DFT results

| formula | symmetry | functional | result |
|---|---|---|---|
| Al3As6GaIn4N2 | No. 8 | DFT (PBEsol) | cell volume V 691.1 Å³; number of atoms in the cell 32; volume per atom 21.60 Å³ |
| Hf2NbMn3 | Amm2 | r2SCAN meta-GGA | cell volume V (Z = 4) 404.9 Å³ |